Calculated properties

compound; symmetry; functional; result
monoclinic LaY15O24; C2, monoclinic; r2SCAN; "largest linear electro-optic coefficient 0.20 pm/V; maximum n³r 1.49 pm/V; largest n³r divided by the dielectric constant along the field 0.11 pm/V"
DyNiBi; F-43m; r2SCAN; "largest linear electro-optic coefficient 8.87 pm/V; maximum n³r 782 pm/V; largest n³r divided by the dielectric constant along the field 34.5 pm/V; refractive index n 4.449"
orthorhombic PtSiS; Pca21, orthorhombic; r2SCAN; "largest linear electro-optic coefficient 0.45 pm/V; maximum n³r 22.7 pm/V; largest n³r divided by the dielectric constant along the field 1.21 pm/V"
monoclinic AsOF; Cc, monoclinic; r2SCAN and r2SCAN+rVV10; "largest linear electro-optic coefficient 5.64 pm/V; maximum n³r 25.9 pm/V; largest n³r divided by the dielectric constant along the field 5.82 pm/V"
rhombohedral MgHfO3; R3c, rhombohedral; r2SCAN; "largest linear electro-optic coefficient 6.99 pm/V; maximum n³r 51.1 pm/V; largest n³r divided by the dielectric constant along the field 3.06 pm/V"
orthorhombic Sn2(PO4)Cl; Ama2, orthorhombic; r2SCAN; "largest linear electro-optic coefficient 5.24 pm/V; maximum n³r 47.9 pm/V; largest n³r divided by the dielectric constant along the field 3.72 pm/V"
monoclinic Mg3Al14O24; Cm, monoclinic; r2SCAN; "largest linear electro-optic coefficient 0.17 pm/V; maximum n³r 0.88 pm/V; largest n³r divided by the dielectric constant along the field 0.10 pm/V"
tetragonal AgInGeS4; I-4, tetragonal; r2SCAN and r2SCAN+rVV10; "largest linear electro-optic coefficient 5.53 pm/V; maximum n³r 76.4 pm/V; largest n³r divided by the dielectric constant along the field 8.65 pm/V"
HgBeTe2; P-4m2; r2SCAN and r2SCAN+rVV10; "largest linear electro-optic coefficient 10.4 pm/V; maximum n³r 311 pm/V; largest n³r divided by the dielectric constant along the field 19.1 pm/V"